We ran r2SCAN meta-GGA on Sc<sub>2</sub>Co<sub>3</sub>Cu [R-3m] and found that its magnetic moment per formula unit is 3.37 μB.
When Sr2CuFeO3S [P4/nmm] is calculated with DFT (PBEsol) (remark: doubtful: a reported test of magnetic order or of stability may not show what is said of it; other calculations of this phase find no net moment), the magnetic moment per formula unit is 4.21 μB.
We ran r2SCAN meta-GGA on Na<sub>4</sub>NpO<sub>5</sub> [I4/m] (remark: other calculations of this phase find no net moment) and found that its net magnetic moment is 1.0 μB per formula unit.
When LaMnSbO<sub>6</sub> [P312] is calculated with HSE06 hybrid DFT (remark: other calculations of this phase find no net moment), the net magnetic moment per formula unit is 3.00 μB.
We ran r2SCAN+rVV10 on Ba2CeN2 [C2/m] and found that its net magnetic moment is 0.00 μB/formula unit.
We ran r2SCAN+rVV10 on SbO(AsO<sub>4</sub>) [P4/n] and found that its total spin moment is 0.00 μB/formula unit.
When Na2SbF5 [P1] is calculated with r2SCAN meta-GGA, the magnetic moment per formula unit is 0.00 μB.
When CuFeI<sub>4</sub> [I-4] is calculated with TASK (remark: not the ground state), the net magnetic moment is 5.00 μB/formula unit.
When Hf<sub>3</sub>Fe<sub>8</sub>Ge [R3m] is calculated with r2SCAN meta-GGA, the magnetic moment is 15.90 μB per formula unit.
We ran r2SCAN+U on KNiPO4·H2O [Pmn21] and found that its total magnetic moment is 0.00 μB/formula unit.
We ran HSE06 hybrid DFT on Ag<sub>3</sub>CoAl<sub>4</sub> [P4/mmm] (remark: another spin order may be lower) and found that its total magnetic moment is 1.18 μB/formula unit.
We ran r2SCAN meta-GGA on Co<sub>18</sub>In [R-3] and found that its magnetic moment per formula unit is 32.52 μB.